PBEsol gives MoSi2-type Hf2Cu (I4/mmm) a volume of the unit cell (6 atoms) of 108.5 Å³ and a volume per atom of 18.08 Å³.
r2SCAN+rVV10 gives AlBN2 (Cm) a volume of the unit cell of 71.43 Å³ and a number of formula units Z of 2.